compound, space group, theory, R at λ = 450 nm [%], R at λ = 550 nm [%], R at λ = 633 nm [%], R at λ = 650 nm [%]
monoclinic Pd2Te3Se, "C2/m, no. 12", r2SCAN+rVV10, 62, 61, 60, 60
Au2SnBi, Pmmn, r2SCAN+rVV10, 66, 74, 76, 76
tetragonal InTi2Zr2, "I4/mmm, no. 139", r2SCAN meta-GGA, 51, 57, 55, 56
monoclinic Hf4Te5S, "C2/m, no. 12", r2SCAN+rVV10, 40, 52, 53, 52